formula; space group; theory; result
tetragonal RhLaPF; P4/nmm, No. 129; r2SCAN meta-GGA; "convex hull distance ΔE_hull 28 meV/atom; E_coh per atom 5.77 eV atom⁻¹; Fermi-level density of states 0.24 per eV per atom; unrenormalised electronic heat capacity coefficient 2.28 mJ/(mol K²); mass density 7.18 g cm⁻³"
monoclinic In₃Au₂Ba₂; C2/m, No. 12; r2SCAN meta-GGA; "convex hull distance ΔE_hull 90 meV/atom; E_coh per atom 3.19 eV atom⁻¹; Fermi-level density of states 0.57 per eV per atom; unrenormalised electronic heat capacity coefficient 9.38 mJ/(mol K²); mass density 8.30 g cm⁻³; formation energy with SOC -0.608 eV atom⁻¹"
SrPtZn2Ga; Imm2; r2SCAN meta-GGA; "convex hull distance ΔE_hull 78 meV/atom; E_coh per atom 3.20 eV atom⁻¹; Fermi-level density of states 0.38 per eV per atom; unrenormalised electronic heat capacity coefficient 4.45 mJ/(mol K²); mass density 8.06 g cm⁻³; formation energy with SOC -0.532 eV atom⁻¹"
orthorhombic PtTi₆C₄; Cmcm, No. 63; r2SCAN meta-GGA; "convex hull distance ΔE_hull 14 meV/atom; E_coh per atom 6.81 eV atom⁻¹; Fermi-level density of states 0.33 per eV per atom; unrenormalised electronic heat capacity coefficient 8.5 mJ/(mol K²); mass density 6.67 g cm⁻³; formation energy with SOC -0.968 eV atom⁻¹"
orthorhombic Au₁₀MgSr; Pmmm, No. 47; r2SCAN meta-GGA; "convex hull distance ΔE_hull 74 meV/atom; E_coh per atom 3.45 eV atom⁻¹; Fermi-level density of states 0.27 per eV per atom; unrenormalised electronic heat capacity coefficient 7.7 mJ/(mol K²); mass density 13.93 g cm⁻³; formation energy with SOC -0.316 eV atom⁻¹"
orthorhombic Pd₆HfGe; Cmmm, No. 65; r2SCAN meta-GGA; "convex hull distance ΔE_hull 69 meV/atom; E_coh per atom 4.95 eV atom⁻¹; Fermi-level density of states 0.23 per eV per atom; unrenormalised electronic heat capacity coefficient 4.40 mJ/(mol K²); mass density 12.02 g cm⁻³; formation energy with SOC -0.594 eV atom⁻¹"
hexagonal Ni₆CaAs₄; P6̄m2, No. 187; r2SCAN meta-GGA; "convex hull distance ΔE_hull 61 meV/atom; E_coh per atom 4.21 eV atom⁻¹; Fermi-level density of states 0.51 per eV per atom; unrenormalised electronic heat capacity coefficient 13.2 mJ/(mol K²); mass density 7.64 g cm⁻³"
tetragonal RhCrHf₂; P4/mmm, No. 123; r2SCAN meta-GGA; "convex hull distance ΔE_hull 45 meV/atom; E_coh per atom 5.85 eV atom⁻¹; Fermi-level density of states 0.49 per eV per atom; unrenormalised electronic heat capacity coefficient 4.60 mJ/(mol K²); mass density 12.57 g cm⁻³; formation energy with SOC -0.444 eV atom⁻¹"
Sc3IrAg; Cmcm; r2SCAN meta-GGA; "convex hull distance ΔE_hull 84 meV/atom; E_coh per atom 4.96 eV atom⁻¹; Fermi-level density of states 0.58 per eV per atom; unrenormalised electronic heat capacity coefficient 6.80 mJ/(mol K²); mass density 7.49 g cm⁻³; formation energy with SOC -0.545 eV atom⁻¹"
monoclinic Hf₈ON₂; C2/m, No. 12; r2SCAN meta-GGA; "convex hull distance ΔE_hull 31 meV/atom; E_coh per atom 7.02 eV atom⁻¹; Fermi-level density of states 0.43 per eV per atom; unrenormalised electronic heat capacity coefficient 11.1 mJ/(mol K²); mass density 13.28 g cm⁻³; formation energy with SOC -1.260 eV atom⁻¹"
Ba2Pd6AuSi; C2/m; r2SCAN meta-GGA; "convex hull distance ΔE_hull 35 meV/atom; E_coh per atom 4.30 eV atom⁻¹; Fermi-level density of states 0.32 per eV per atom; unrenormalised electronic heat capacity coefficient 7.6 mJ/(mol K²); mass density 8.67 g cm⁻³; formation energy with SOC -0.620 eV atom⁻¹"
tetragonal Au₄Cu₄Ge; I4/mmm, No. 139; r2SCAN meta-GGA; "convex hull distance ΔE_hull 110 meV/atom; E_coh per atom 3.62 eV atom⁻¹; Fermi-level density of states 0.28 per eV per atom; unrenormalised electronic heat capacity coefficient 5.94 mJ/(mol K²); mass density 13.73 g cm⁻³; formation energy with SOC 0.053 eV atom⁻¹"